Calculated properties

Compound  Space group  Method  Result
MgZnO2  Cmmm  PET-MAD-S 1.6 (machine-learned potential)  volume of the conventional unit cell 197.1 Å³; number of formula units Z 4
KBiO3  Pn-3  HSE06 hybrid DFT  volume of the conventional unit cell (Z = 12) 1004 Å³; volume per atom 16.73 Å³
Sr2NpHfO6  C2/m  r2SCAN meta-GGA  volume of the conventional unit cell 296.6 Å³; number of formula units Z 2
Si2S3O  C2  PET-OMAD-S (machine-learned potential)  volume of the conventional unit cell 244.1 Å³; number of atoms in the cell 12; volume per atom 20.34 Å³
Hf2ZrTiO8  R3m  SevenNet-0 (machine-learned potential)  volume of the conventional unit cell (hexagonal axes) 383.5 Å³; number of formula units Z 3; volume per atom 10.65 Å³
HfSiO4  I41/amd  MACE-MPA-0 (machine-learned potential)  volume of the conventional unit cell (24 atoms) 264.1 Å³; volume per atom 11.00 Å³
Zr3CuAl3Sn2  P-62m  PET-MAD-S 1.6 (machine-learned potential)  volume of the conventional unit cell 172.4 Å³; number of atoms in the cell 9
ZrTiAs  I4/mmm  r2SCAN meta-GGA  volume of the conventional unit cell (12 atoms) 212.3 Å³; volume per atom 17.69 Å³
Bi2I3Cl3  Fdd2  r2SCAN+rVV10  volume of the conventional unit cell 2413 Å³; number of atoms in the cell 64; volume per atom 37.70 Å³
greenockite (CdS)  -  MACE-MPA-0 (machine-learned potential)  volume of the conventional unit cell 105.3 Å³; number of atoms in the cell 4
InAl2AsP2  Cm  DFT (PBE)  volume of the conventional unit cell 282.0 Å³; number of atoms in the cell 12
orthorhombic CsPbBr3  Pnma  DFT (PBEsol)  volume of the conventional unit cell 734.6 Å³; number of atoms in the cell 20
LiAg2SbS4  I-4  DFT-LDA  volume of the conventional unit cell (16 atoms) 349.5 Å³
BiSb3Se3Te3  R3m  r2SCAN+D3(BJ)  volume of the conventional unit cell (hexagonal axes, 30 atoms) 908.9 Å³; volume per atom 30.30 Å³
open-framework Si (Si24)  Cmcm  r2SCAN meta-GGA  volume of the conventional unit cell 496.8 Å³; number of atoms in the cell 24
Tl3SI  C2/m  rev-vdW-DF2  volume of the conventional unit cell 679.2 Å³; number of formula units Z 4
AgSe3  I4/mmm  r2SCAN meta-GGA  volume of the conventional unit cell (8 atoms) 172.4 Å³
POF3  P-3m1  r2SCAN+rVV10  volume of the conventional unit cell 139.3 Å³; number of atoms in the cell 10
Ba2La2CoTe2O12  R-3  DFT (PBEsol)  volume of the conventional unit cell (hexagonal axes, Z = 3) 769.2 Å³; volume per atom 13.50 Å³
Be2CdS2Se  Cmc21  MS-PBEl  volume of the conventional unit cell 444.3 Å³; number of formula units Z 4
Ti2PdNiZn2In2  P-4m2  BEEF-vdW  volume of the conventional unit cell (Z = 1) 131.3 Å³
Cr2HfZrN4  P2/m  PET-OMat-S (machine-learned potential)  volume of the conventional unit cell 82.46 Å³; number of formula units Z 1; volume per atom 10.31 Å³
TiV3C2P2  P3m1  r2SCAN meta-GGA  volume of the conventional unit cell 90.96 Å³; number of formula units Z 1
Cd2HgS3  Imm2  MACE-MPA-0 (machine-learned potential)  volume of the conventional unit cell 318.9 Å³; number of formula units Z 2; volume per atom 26.58 Å³
Sc2MoO4(TeO3)2  P21/c  r2SCAN meta-GGA  volume of the conventional unit cell (Z = 4) 804.0 Å³
scheelite-type LuAsO4  -  r2SCAN meta-GGA  volume of the conventional unit cell (24 atoms) 270.5 Å³; volume per atom 11.27 Å³
TlBi(PO4)2  I-4  r2SCAN+rVV10  volume of the conventional unit cell (Z = 2) 269.5 Å³
SnGeSi  P3m1  DFT (PBE)  volume of the conventional unit cell 160.4 Å³; number of formula units Z 2; volume per atom 26.74 Å³
YSc4Ru5  P4/mmm  r2SCAN meta-GGA  volume of the conventional unit cell 169.1 Å³; number of formula units Z 1
Na2GeO3  Cmc21  r2SCAN+rVV10  volume of the conventional unit cell (Z = 4) 325.4 Å³
FeNi9Ge2  P4/mmm  r2SCAN meta-GGA  volume of the conventional unit cell 131.9 Å³; number of atoms in the cell 12
AuCu4In  Cmmm  r2SCAN+rVV10  volume of the conventional unit cell (Z = 2) 165.3 Å³